Crystal; Symmetry; Method; Result
TiPtAl2; Pmc21; GGA-PBEsol; unit cell volume (8 atoms) 120.7 Å³
ZrPb2; No. 11; HSE; unit cell volume (6 atoms) 150.6 Å³
WFeP8; P-31c; GGA-PBE; "unit cell volume 290.2 Å³; number of atoms in the cell 20"
RbKNaSb; P63mc; LC-ωPBE; "unit cell volume 309.4 Å³; number of atoms in the cell 8"
In4(P2S6)3; No. 14; r2SCAN+D3; unit cell volume (Z = 2) 1254 Å³
Sr2Nd4Y2Bi4O6Te; I4/mmm; r²SCAN; unit cell volume (38 atoms) 924.5 Å³
Co4Sb3AsS4; No. 146; PET-OMat-S+D3(BJ) (machine-learned potential); "unit cell volume (hexagonal axes) 558.4 Å³; number of atoms in the cell 36"
SrAu4S3; Pnma; r²SCAN; unit cell volume (Z = 4) 743.7 Å³
Mg2AgPtSb2; P-4m2; PET-OMAD-S (machine-learned potential); "unit cell volume 129.4 Å³; number of formula units Z 1"
InGa5N4As2; P1; PET-OMat-S (machine-learned potential); "unit cell volume 189.1 Å³; number of formula units Z 1"
Ni2In3; No. 164; MACE-MPA-0 (machine-learned potential); "unit cell volume 91.34 Å³; number of formula units Z 1"
Sr2Zn2BiSbF2; No. 99; r²SCAN; "unit cell volume 178.5 Å³; number of formula units Z 1"
sodalite-type tetracalcium trialuminate; -; r²SCAN; "unit cell volume 679.4 Å³; number of formula units Z 2; volume per atom 14.77 Å³"
Cs2KAlSb2; No. 72; r2SCAN+rVV10; "unit cell volume 959.3 Å³; number of formula units Z 4; volume per atom 39.97 Å³"
ordered ScAs0.25P0.75; No. 221; r²SCAN; "unit cell volume 154.4 Å³; number of atoms in the cell 8; volume per atom 19.30 Å³"
W3Mo5N8; No. 164; r²SCAN; "unit cell volume 161.5 Å³; number of formula units Z 1"